{"formula": "As4MnRh3Sr2", "sg": "P-4m2, tetragonal", "xc": "r2SCAN", "electrons per atom (filled shells, Mn 3d)": 5.6, "band centre from the Fermi level (filled shells, Mn 3d) [eV]": -3.24, "electrons per atom (filled shells, Rh 4d)": 8.5, "band centre from the Fermi level (filled shells, Rh 4d) [eV]": -2.60, "electrons per atom (filled shells, As 4s)": 1.7, "band centre from the Fermi level (filled shells, As 4s) [eV]": -11.58}
{"formula": "SSi", "sg": "Cmc2_1, orthorhombic", "xc": "r2SCAN+rVV10", "energy above hull [meV/atom]": 76, "cohesive energy [eV/atom]": 4.44, "density [g/cm³]": 2.26, "experiment": "SSi (phase not stated): density 1.853 g/cm³ (288 K)"}
{"formula": "F2O2TaTl", "sg": "P2_1/c, monoclinic", "xc": "HSE06", "calculated band gap [eV]": 4.67}
{"formula": "CaCu2Eu2O6", "sg": "C2/c, monoclinic", "xc": "r2SCAN", "elastic constant (C44) [GPa]": 41.4, "elastic constant (C55) [GPa]": 32.7, "elastic constant (C66) [GPa]": 69.6, "elastic constant (C15) [GPa]": -5.6, "elastic constant (C25) [GPa]": -4.7, "elastic constant (C35) [GPa]": -3.0}
{"formula": "LuRb6S4", "sg": "P6_3mc, hexagonal", "xc": "r2SCAN+rVV10", "nearest neighbours (Lu–S) [Å]": 2.53, "nearest neighbours (Rb–S) [Å]": 3.34}
{"formula": "C3Co3Ta4Y2", "sg": "C2/c, monoclinic", "xc": "r2SCAN", "states at Fermi level with spin-orbit coupling [per eV per atom]": 0.42, "cohesive energy with spin-orbit coupling [eV/atom]": 6.68}
{"formula": "Ag5S6Te", "sg": "C2/m, monoclinic", "xc": "r2SCAN", "reflectance (450 nm) [%]": 41, "reflectance (550 nm) [%]": 40, "reflectance (633 nm) [%]": 37, "reflectance (650 nm) [%]": 37}
{"formula": "Al2Ga2N3P", "sg": "Cmm2, orthorhombic", "case": "+0.5% biaxial strain in the (001) plane", "xc": "TPSSh", "calculated band gap [eV]": 0.72}
{"formula": "CaLa2Mg9", "sg": "R-3m, rhombohedral", "xc": "r2SCAN", "bulk modulus [GPa]": 35}
{"formula": "CsHgF", "sg": "P4/nmm", "xc": "PBEsol", "hole mass (harmonic mean over directions) [m_e]": 1.130, "shear modulus (Hill average) [GPa]": 7.55, "Young's modulus (Hill average) [GPa]": 19.96, "elastic constant C11 [GPa]": 32.59, "elastic constant C12 [GPa]": 22.99}
{"formula": "Ba2SrTe3", "sg": "P-3m1, trigonal", "xc": "optB88-vdW", "mean electron effective mass [m_e]": 0.35}
{"formula": "Cl4Zr", "sg": "I-42m, tetragonal", "case": "at 8 GPa", "xc": "HSE06+BSE", "binding energy of the lowest direct exciton [eV]": 0.998, "energy of the lowest bright exciton [eV]": 4.214, "refractive index at 589 nm with excitons": 2.168}
{"formula": "C16H28O2S2Si4", "sg": "P-1, triclinic", "xc": "r2SCAN+rVV10", "mean Bader charge (H) [e]": 0.03, "mean Bader charge (Si) [e]": 3.06, "mean Bader charge (C) [e]": -0.64, "mean Bader charge (O) [e]": -1.69, "mean Bader charge (S) [e]": 0.22}
{"formula": "AgLa3S7Sn", "sg": "P6_3, hexagonal", "xc": "r2SCAN", "remark": "signs depend on the cell's orientation", "electrons' part of the Pockels coefficient (r13) [pm/V]": -0.54, "electrons' part of the Pockels coefficient (r51) [pm/V]": -0.54, "electrons' part of the Pockels coefficient (r33) [pm/V]": 0.33, "electrons' part of the Pockels coefficient (r41) [pm/V]": 0.00}
{"formula": "Al3Hf2Ta2", "sg": "P6/mmm, hexagonal", "case": "(10-11) face, top layer 2 Al, then Ta and, on the other side, top layer Ta, then Hf", "xc": "r2SCAN", "mean surface energy [J/m²]": 2.44, "mean tensile surface stress averaged over directions [N/m]": 2.4}
{"formula": "Cs5F8Rb3", "sg": "R-3m, rhombohedral", "xc": "r2SCAN", "calculated band gap [eV]": 6.12}
{"formula": "CuH6O6Sr2", "sg": "P2_1/c, monoclinic", "xc": "r2SCAN+U", "energy above hull [meV/atom]": 0.0, "density [g/cm³]": 3.98}
{"formula": "CrMg14Sn", "sg": "Amm2, orthorhombic", "xc": "r2SCAN", "states at Fermi level with spin-orbit coupling [per eV per atom]": 0.39}
{"formula": "Ag2BaPa2S7", "sg": "I4/mmm, tetragonal", "xc": "r2SCAN+rVV10", "field gradient Vzz (Ag) [×10²¹ V/m²]": 6.10, "field gradient's asymmetry (Ag)": 0.00, "field gradient Vzz (Ba) [×10²¹ V/m²]": -1.32, "field gradient's asymmetry (Ba)": 0.00, "quadrupole coupling size (Ba) [MHz]": 7.55, "highest NQR line (Ba) [MHz]": 3.78}
{"formula": "AsCu5Pd4", "sg": "C2/m, monoclinic", "xc": "r2SCAN", "mean Bader charge (Pd) [e]": -0.26, "mean Bader charge (Cu) [e]": 0.19, "mean Bader charge (As) [e]": 0.07}
{"formula": "Ge2Li7", "sg": "Cmmm, orthorhombic", "xc": "r2SCAN + spin-orbit coupling", "remark": "The undoped crystal's own electrons and holes change the coefficient by 10 μV/K or more up to 10²¹ per cm³ at 300 K, up to 10²¹ at 600 K and up to 10²¹ at 900 K, and the second set's often at heavier doping and lower temperature too. Those values, of which some even have their sign reversed, hang on the overlap, and on giving electrons and holes the same relaxation time. r2SCAN can close a real gap. HSE06 gives these bands no gap", "undoped conductivity over relaxation time (c, 300 K) [×10¹⁸ per Ω m s]": 260, "undoped conductivity over relaxation time (c, 600 K) [×10¹⁸ per Ω m s]": 260, "undoped conductivity over relaxation time (c, 900 K) [×10¹⁸ per Ω m s]": 260}
{"formula": "W4STe7", "sg": "P3m1", "xc": "rVV10", "density [g/cm³]": 9.020, "mean distance to the nearest neighbour [Å]": 2.718, "lattice constant a [Å]": 3.544, "lattice constant c [Å]": 28.10, "mean distance from the W site to its 6 nearest neighbours [Å]": 2.730}
{"formula": "Au2Ga3Sc3", "sg": "P-62m, hexagonal", "xc": "r2SCAN", "states at the Fermi level [per eV per atom]": 0.47}
{"formula": "NaLiHg2Cl6", "sg": "R-3", "xc": "r2SCAN+rVV10", "formation energy [eV/atom]": -1.33}